Computed values

Task: estimate the r2SCAN+U, scaled to measurement result for orthorhombic SrHfO₃ (Pnma, no. 62) (ion: Mn2+, site: Sr).
Answer: Mn²⁺ luminescence energy from r2SCAN+U 2.12 eV